First-principles data

r2SCAN+rVV10 gives Hg3Ta2(SO4)F10 in Fdd2, No. 43 a 11 component of the elastic stiffness tensor in Voigt notation of 58.3 GPa, a 12 component of the elastic stiffness tensor in Voigt notation of 41.6 GPa, a 13 component of the elastic stiffness tensor in Voigt notation of 20.0 GPa, a 22 component of the elastic stiffness tensor in Voigt notation of 49.2 GPa, a 23 component of the elastic stiffness tensor in Voigt notation of 14.9 GPa and a 33 component of the elastic stiffness tensor in Voigt notation of 32.7 GPa.

DFT-PBEsol predicts that a (110)-oriented film of Zr4N (approximately 11 Å thick, with Ti on the outermost Zr sites) has a magnetic moment per atom of 0.19 μB per atom.

DFT (r2SCAN) predicts that MgMoO4 in R-3c, No. 167 has an incompressibility of 85 GPa.

r2SCAN+U shifted to the HSE06 gap predicts that K3ThU2O9 in P3m1 has an energy at which direct absorption first reaches 1 per micrometre of 4.60 eV, a theoretical onset–gap separation (E_onset − E_gap) of 1.80 eV, an energy at which direct absorption first reaches 10 per micrometre of 4.73 eV, a direct optical absorption coefficient α at λ = 589 nm of 0.00 per μm and an ideal PCE at 0.5 μm absorber thickness (direct transitions only) of 0.2 %.